Computed values

Within DFT-HSE06, gold in an interstitial position (Au_i) in amorphous hafnium-oxygen (33.3 at.% Hf and 66.7 at.% O) (remark: this method missed its lab check; a learned potential made the glass) is found to have a standard deviation of the site distribution of vertical levels for the +3 to +2 transition, referenced to the valence band top of 0.44 eV, a standard deviation of the site distribution of vertical levels for the +2 to +3 transition, referenced to the valence band top of 0.46 eV, a standard deviation of the site distribution of vertical levels for the +2 to +1 transition, referenced to the valence band top of 0.46 eV, a standard deviation of the site distribution of vertical levels for the +1 to +2 transition, referenced to the valence band top of 0.12 eV, a standard deviation of the site distribution of vertical levels for the +1 to 0 transition, referenced to the valence band top of 0.29 eV and a standard deviation of the site distribution of vertical levels for the 0 to +1 transition, referenced to the valence band top of 0.39 eV.